Simulation summary

crystal & space group & method & volume of the unit cell (8 atoms) [Å³] & volume per atom [Å³] \\
\hline
K$_{2}$TlAs & Amm2, orthorhombic & r²SCAN & 288.6 & 36.08 \\